1. IrAg$_2$Cu$_3$ (P2/m, monoclinic): r2SCAN cell volume V (Z = 1) 82.94 Å³
2. Hg$_5$Zn$_2$Te$_7$ (I$\bar{4}$m2, tetragonal): rev-vdW-DF2 cell volume V (Z = 2) 972.6 Å³
3. HfWNi$_2$Ir$_4$ (Amm2, orthorhombic): r2SCAN cell volume V 225.3 Å³, number of formula units Z 2
4. MnAl$_2$O(BO$_3$)$_2$ (R$\bar{3}$, rhombohedral): r2SCAN+U cell volume V (hexagonal axes) 438.5 Å³, number of atoms in the cell 36, volume per atom 12.18 Å³
5. CaEuSn$_4$ (P2/m, monoclinic): HSE06 cell volume V 187.8 Å³, number of atoms in the cell 6
6. TaCuNi (P63/mmc): HSE06 cell volume V 80.56 Å³, number of formula units Z 2, volume per atom 13.43 Å³
7. PrMgAl$_4$ (F$\bar{4}$3m, cubic): r2SCAN+rVV10 cell volume V 485.8 Å³, number of formula units Z 4, volume per atom 20.24 Å³
8. Ca$_2$ZrTiO$_6$ (P4mm, tetragonal): rigid-ion Morse (force field) cell volume V (10 atoms) 127.5 Å³
9. Ga$_4$PAs$_2$Sb (Amm2, orthorhombic): SevenNet-l3i5+D3(BJ) (machine-learned potential) cell volume V 374.5 Å³, number of formula units Z 2
10. Au5Cu (Amm2): PET-OMat-S (machine-learned potential) cell volume V (12 atoms) 205.0 Å³
11. Cs(Cl$_2$)(NO$_3$)$_2$ (P$\bar{1}$, triclinic): r2SCAN cell volume V (Z = 1) 212.4 Å³, volume per atom 19.31 Å³
12. KNaH$_4$N$_2$ (Pm, monoclinic): optB88-vdW cell volume V 96.15 Å³, number of formula units Z 1, volume per atom 12.02 Å³
13. CaZrBi$_2$ (R$\bar{3}$m, rhombohedral): PBEsol cell volume V (hexagonal axes, Z = 3) 346.4 Å³, volume per atom 28.87 Å³
14. LaTiN$_2$ (P4/nmm, tetragonal): LDA cell volume V 109.3 Å³, number of formula units Z 2
15. BaMgAu$_2$ (R$\bar{3}$m, rhombohedral): LDA cell volume V (hexagonal axes, Z = 3) 301.3 Å³
16. SnTi$_3$O$_8$ (P3m1, trigonal): PBEsol cell volume V (Z = 1) 304.2 Å³, volume per atom 25.35 Å³
17. 2H-niobium disulfide (P6$_3$/mmc, hexagonal): r2SCAN+rVV10 cell volume V (Z = 2) 119.3 Å³, volume per atom 19.89 Å³
18. Ga$_2$Al$_2$N$_3$P (Cmm2, orthorhombic): mBEEF cell volume V 206.1 Å³, number of formula units Z 2
19. IrCo$_3$Te$_8$ (C2/m, monoclinic): r2SCAN+rVV10 cell volume V 551.7 Å³, number of formula units Z 2
20. Ta$_2$VMo$_2$ (R$\bar{3}$m, rhombohedral): r2SCAN+SOC cell volume V (hexagonal axes) 240.4 Å³, number of atoms in the cell 15, volume per atom 16.03 Å³
21. PdPt$_2$AgO$_6$ (Cmmm, orthorhombic): MACE-MPA-0 (machine-learned potential) cell volume V 242.2 Å³, number of atoms in the cell 20
22. Ba$_2$SrAl$_2$As$_4$ (C2/m, monoclinic): r2SCAN+rVV10 cell volume V 502.6 Å³, number of atoms in the cell 18, volume per atom 27.92 Å³
23. YCu$_3$Zn (I4mm, tetragonal): r2SCAN cell volume V 161.2 Å³, number of formula units Z 2
24. NaTh3 (Pm-3m): r2SCAN cell volume V (4 atoms) 127.7 Å³, volume per atom 31.91 Å³